Calculated properties

Ba2Pd3Sn4Bi in P-4m2 by r²SCAN => interband ε2 (3 eV) 10, interband ε2 (5 eV) 6.5
Zn3O2 in R-3m by r²SCAN => density 6.94 g/cm³, energy above competing phases 168 meV/atom, cohesive energy 3.16 eV/atom, states at Fermi level 0.02 per eV per atom
Sb2TeSe2 in #160, Te antisite on the Sb site (TeSb), 3a (0, 0, 0) by r2SCAN+rVV10 with HSE06 band edges => transition level above valence band (+1/0) 0.64 eV, transition level below conduction band (+1/0) 0.00 eV
LaMgNi2 in Pnma by r²SCAN => volume 19.5 Å³/atom
Ag3Au4Ga in Immm by r²SCAN => electrons per atom (filled shells, Ga 4p) 2.5, band centre from the Fermi level (filled shells, Ga 4p) -4.11 eV
HfNbCGe in #164 by GGA-PBEsol => density of states within about 0.2 eV of the Fermi level 0.362 states/eV per atom
Ba6Te3SeS2 in #12, K-on-Ba substitution (KBa), Wyckoff position 8j (0.25, 0.33, 0.73), chemical potential limit giving the lowest defect formation energy by r2SCAN+rVV10 with HSE06 band edges (remark: further charges may be stable) => formation energy with Fermi level at valence band top (charge 0) 0.76 eV, formation energy with Fermi level at valence band top (charge -1) 1.18 eV
intermetallic MoAu6Al in #123 by PET-OMat-S (machine-learned potential) (remark: not the ground state) => bulk modulus 126 GPa
MgHfZr2N in P4/mmm by r²SCAN => electrons per atom (filled shells, Hf 5d) 3.0, band centre from the Fermi level (filled shells, Hf 5d) -2.06 eV, electrons per atom (filled shells, Zr 4d) 3.1, band centre from the Fermi level (filled shells, Zr 4d) -1.90 eV, electrons per atom (filled shells, N 2p) 4.1, band centre from the Fermi level (filled shells, N 2p) -5.12 eV
C8H9IO2 in Cmc21 by HSE => computed least direct gap 4.70 eV, computed band gap with spin-orbit coupling 4.46 eV, computed least direct gap with spin-orbit coupling 4.65 eV
TmPdZn in Pnma by r²SCAN => elastic constant (C44) 53.3 GPa, elastic constant (C55) 28.4 GPa, elastic constant (C66) 44.6 GPa
strontium gallium osmium oxide (SrGaOsO5) in #15 by r²SCAN => Neel temperature 302 K, mean field temperature 671 K, Curie Weiss temperature -586 K, magnon bandwidth 151 meV, fastest magnon speed 82 km/s, slowest magnon speed 22 km/s